Calculated properties

## tetragonal Sr2RhPd3Ge4 (P-4m2, No. 115)
r²SCAN results
energy above hull: 42 meV/atom
cohesive energy: 4.40 eV/atom
states at Fermi level: 0.55 per eV per atom
unenhanced Sommerfeld coefficient: 12.9 mJ/(mol K²)
density: 7.57 g/cm³

## melt-quenched amorphous GaSnZnOx (Ga:Sn:Zn = 45:35:20)
r2SCAN+rVV10 results
remark: a learned potential made the glass
vibrational entropy at 300 K: 2.39 k_B per atom
zero-point energy: 68.0 meV/atom

## chalcopyrite MgSiP2 (I-42d, No. 122)
GGA-PBEsol results
lowest optical phonon at the zone centre (negative if imaginary): 114.7 cm⁻¹
mean linear thermal expansion coefficient at 300 K: 1.674 10⁻⁶/K
mean Grüneisen parameter at 300 K: 0.222
heat capacity at constant pressure at 300 K: 83.44 J/(mol K)
entropy at 298.15 K: 92.00 J/(mol K)

## orthorhombic Ag3PSe4 (Pmn2_1, No. 31)
r²SCAN results
static bulk modulus: 41 GPa
bulk modulus at 0 K: 40 GPa
bulk modulus at 300 K: 36 GPa
heat capacity at constant pressure at 300 K: 195.2 J/(mol K)
specific heat at 300 K: 0.292 J/(g K)

## monoclinic Ta2IrS6 (C2/m, No. 12)
r2SCAN+rVV10 results
energy above hull: 59 meV/atom
cohesive energy: 5.71 eV/atom
states at Fermi level: 0.14 per eV per atom
unenhanced Sommerfeld coefficient: 2.97 mJ/(mol K²)
density: 7.02 g/cm³
formation energy with spin-orbit coupling: -0.955 eV/atom

## LaNi4Pt (Cmmm)
r²SCAN results
energy above hull: 0.0 meV/atom
cohesive energy: 5.15 eV/atom
states at Fermi level: 0.68 per eV per atom
unenhanced Sommerfeld coefficient: 9.60 mJ/(mol K²)
density: 10.58 g/cm³
formation energy with spin-orbit coupling: -0.442 eV/atom

## antiperovskite Ni3InN
PBEsol+DMFT results
electronic heat capacity coefficient γ: 3.930 mJ/(mol K²)

## Ru3Co2 (I4/mmm)
PBEsol+DMFT results
electronic heat capacity coefficient γ: 29.135 mJ/(mol K²)

## LaYV2O8 (I-4m2)
r²SCAN results
isochoric heat capacity (50 K): 37 J/(mol K)
isochoric heat capacity (100 K): 104 J/(mol K)
isochoric heat capacity (200 K): 184 J/(mol K)
isochoric heat capacity (298 K): 224 J/(mol K)
isochoric heat capacity (600 K): 272 J/(mol K)
isochoric heat capacity (1000 K): 289 J/(mol K)

## AuAg2 (Immm)
PET-OMAD-S (machine-learned potential) results
lowest optical phonon at the zone centre (negative if imaginary): 84.81 cm⁻¹
mean linear thermal expansion coefficient at 300 K: 14.48 10⁻⁶/K
mean Grüneisen parameter at 300 K: 2.303
heat capacity at constant pressure at 300 K: 75.18 J/(mol K)
entropy at 298.15 K: 128.52 J/(mol K)

## CsBaVS4 (Pnma)
r2SCAN+rVV10 results
vibrational entropy (50 K): 44.8 J/(mol K)
vibrational entropy (100 K): 106.4 J/(mol K)
vibrational entropy (200 K): 195.3 J/(mol K)
vibrational entropy (298 K): 256.2 J/(mol K)
vibrational entropy (600 K): 371.7 J/(mol K)
vibrational entropy (1000 K): 459.2 J/(mol K)

## tetragonal Na3CoO2 (P4_2/mnm, No. 136)
r²SCAN results
isochoric heat capacity (50 K): 30.6 J/(mol K)
isochoric heat capacity (100 K): 73.8 J/(mol K)
isochoric heat capacity (200 K): 114.0 J/(mol K)
isochoric heat capacity (298 K): 129.0 J/(mol K)
isochoric heat capacity (600 K): 143.4 J/(mol K)
isochoric heat capacity (1000 K): 147.6 J/(mol K)

## orthorhombic Ba2Lu2O5 (Ima2, No. 46)
r²SCAN results
vibrational entropy (50 K): 29.7 J/(mol K)
vibrational entropy (100 K): 86.4 J/(mol K)
vibrational entropy (200 K): 184.5 J/(mol K)
vibrational entropy (298 K): 257.4 J/(mol K)
vibrational entropy (600 K): 401.4 J/(mol K)
vibrational entropy (1000 K): 513.0 J/(mol K)

## CuAl2-type Fe2B
r2SCAN, quasi-harmonic to first order, at constant pressure, with the electrons' part, if any results
heat capacity at constant pressure at 300 K by r2SCAN: 62.7 J/(mol K)

## Pd3Pb with Pt on 2 of 15 Pd sites and Bi on 1 of 5 Pb sites
r²SCAN results
volume change on forming from the elements: -12.1 %
heat of formation: -0.292 eV/atom
energy above competing phases: 0.0045 eV/atom

## cubic Nb6IrAl (Pm-3, No. 200)
r²SCAN results
energy above hull: 0.0 meV/atom
cohesive energy: 6.55 eV/atom
states at Fermi level: 0.78 per eV per atom
unenhanced Sommerfeld coefficient: 14.72 mJ/(mol K²)
density: 9.39 g/cm³
formation energy with spin-orbit coupling: -0.389 eV/atom

## hexagonal HfRuC (P-62m, No. 189)
r²SCAN results
energy above hull: 385 meV/atom
cohesive energy: 7.10 eV/atom
states at Fermi level: 0.43 per eV per atom
unenhanced Sommerfeld coefficient: 3.03 mJ/(mol K²)
density: 13.04 g/cm³
formation energy with spin-orbit coupling: -0.338 eV/atom

## Pt2TiO6 (P-31m)
r2SCAN+rVV10, quasi-harmonic to first order, at constant pressure, with the electrons' part, if any results
heat capacity at constant pressure at 300 K by r2SCAN: 163.8 J/(mol K)

## tetragonal Ti3Co5Al2 (P4/mmm, No. 123), ε_biax = +2.4% in the (001) plane
PBEsol+DMFT results
electronic heat capacity coefficient γ: 27.34 mJ/(mol K²)

## monoclinic In3GaN4 (Cm, No. 8)
GGA-PBEsol results
mean linear thermal expansion coefficient at 300 K: 3.902 10⁻⁶/K
mean Grüneisen parameter at 300 K: 0.758
heat capacity at constant pressure at 300 K: 154.64 J/(mol K)
entropy at 298.15 K: 172.80 J/(mol K)

## hexagonal Zr3Rh2Sn3 (P-62m, No. 189)
r²SCAN results
energy above hull: 89 meV/atom
cohesive energy: 5.41 eV/atom
states at Fermi level: 0.58 per eV per atom
unenhanced Sommerfeld coefficient: 10.96 mJ/(mol K²)
density: 8.60 g/cm³
formation energy with spin-orbit coupling: -0.688 eV/atom

## orthorhombic SrPd6Cu6 (Immm, No. 71)
r²SCAN results
energy above hull: 13 meV/atom
cohesive energy: 4.06 eV/atom
states at Fermi level: 0.30 per eV per atom
unenhanced Sommerfeld coefficient: 9.2 mJ/(mol K²)
density: 9.69 g/cm³

## monoclinic RbHf2Br9 (P2/c, No. 13)
r2SCAN+rVV10 results
isochoric heat capacity (50 K): 164 J/(mol K)
isochoric heat capacity (100 K): 239 J/(mol K)
isochoric heat capacity (200 K): 281 J/(mol K)
isochoric heat capacity (298 K): 290 J/(mol K)
isochoric heat capacity (600 K): 298 J/(mol K)
isochoric heat capacity (1000 K): 299 J/(mol K)

## Cr2Fe3Ge2 (R3m)
r²SCAN results
energy above hull: 83 meV/atom
cohesive energy: 4.07 eV/atom
states at Fermi level: 0.32 per eV per atom
unenhanced Sommerfeld coefficient: 5.25 mJ/(mol K²)
density: 7.41 g/cm³

## NiSiAsP2 (Cm)
r²SCAN results
energy above hull: 80 meV/atom
cohesive energy: 4.03 eV/atom
states at Fermi level: 0.30 per eV per atom
unenhanced Sommerfeld coefficient: 3.60 mJ/(mol K²)
density: 4.56 g/cm³

## orthorhombic NiAsS (Pmn2_1, No. 31)
PBEsol+DMFT results
electronic heat capacity coefficient γ: 5.853 mJ/(mol K²)

## RuSb (Pnma)
r²SCAN results
isochoric heat capacity (50 K): 15.4 J/(mol K)
isochoric heat capacity (100 K): 33.8 J/(mol K)
isochoric heat capacity (200 K): 44.8 J/(mol K)
isochoric heat capacity (298 K): 47.4 J/(mol K)
isochoric heat capacity (600 K): 49.2 J/(mol K)
isochoric heat capacity (1000 K): 49.6 J/(mol K)

## orthorhombic BaSnBi (Cmcm, No. 63)
r2SCAN+rVV10 results
energy above hull: 57 meV/atom
cohesive energy: 3.46 eV/atom
states at Fermi level: 0.37 per eV per atom
unenhanced Sommerfeld coefficient: 2.58 mJ/(mol K²)
density: 7.30 g/cm³
formation energy with spin-orbit coupling: -0.723 eV/atom

## monoclinic Na3Np2HfS6 (C2/m, No. 12)
r²SCAN results
energy above hull: 37 meV/atom
cohesive energy: 4.82 eV/atom
states at Fermi level: 0.31 per eV per atom
unenhanced Sommerfeld coefficient: 8.8 mJ/(mol K²)
density: 5.68 g/cm³
formation energy with spin-orbit coupling: -1.761 eV/atom

## monoclinic Ti2In2N (C2/m, No. 12)
PBEsol+DMFT results
electronic heat capacity coefficient γ: 8.000 mJ/(mol K²)

## cubic NiIrZn2 (Fm-3m, No. 225)
r²SCAN results
energy above hull: 11 meV/atom
cohesive energy: 3.92 eV/atom
states at Fermi level: 0.37 per eV per atom
unenhanced Sommerfeld coefficient: 3.52 mJ/(mol K²)
density: 12.5 g/cm³
formation energy with spin-orbit coupling: -0.236 eV/atom

## monoclinic Ba8IrPt2Ag (P2/m, No. 10)
r²SCAN results
energy above hull: 21 meV/atom
cohesive energy: 3.60 eV/atom
states at Fermi level: 0.34 per eV per atom
unenhanced Sommerfeld coefficient: 9.7 mJ/(mol K²)
density: 5.54 g/cm³
formation energy with spin-orbit coupling: -0.428 eV/atom